Calculated properties

Task: estimate the r2SCAN shifted to the HSE06 gap result for Na2Cr2O7·2H2O (P21).
Answer: direct absorption onset at α = 1 μm⁻¹ 4.32 eV, calculated onset–gap separation (E$_{onset}$ − E$_{gap}$) 0.02 eV, direct absorption onset at α = 10 μm⁻¹ 4.43 eV, optical absorption coefficient for vertical transitions at a wavelength of 589 nm 0.00 per μm and theoretical maximum power conversion efficiency of a 0.5 μm thick solar cell from direct absorption 0.0 %

Task: estimate the r2SCAN+rVV10 result for Sr$_{4}$BiSbN (No. 63).
Answer: bulk resistivity times mean free path along the axis where the product is largest 64.1 ×10⁻¹⁶ Ω m² and current spin polarisation P -7 %

Task: estimate the r2SCAN+rVV10 result for K$_{2}$CaCeSe$_{4}$ (No. 10).
Answer: V/N 29.6 Å³ per atom

Q: What does DFT (r2SCAN) give for SrLaAlTiO$_{6}$ (No. 47)?
A: The shear modulus is 127 GPa and the elastic modulus (E) is 313 GPa.

Task: estimate the DFT (r2SCAN) result for SrIn$_{2}$Sn$_{3}$ (No. 15).
Answer: DOS at E$_{F}$ with SOC 0.47 per eV per atom

Task: estimate the DFT (r2SCAN) result for VNi$_{3}$Al$_{2}$ (No. 123).
Answer: net spin moment 0.00 μB per atom

Q: What does DFT (r2SCAN) give for LaAl (Cmcm)?
A: The C$_{11}$ is 119 GPa, the C$_{12}$ is 35.1 GPa, the C$_{13}$ is 28.5 GPa, the C$_{22}$ is 117 GPa, the C$_{23}$ is 21.9 GPa and the C$_{33}$ is 92.9 GPa.

Task: estimate the DFT (r2SCAN) result for Zr$_{2}$Ir$_{3}$Ga$_{9}$ (No. 63).
Answer: mean net atomic charge of Zr from Bader analysis 1.52 e, mean net atomic charge of Ir from Bader analysis -1.57 e and mean net atomic charge of Ga from Bader analysis 0.19 e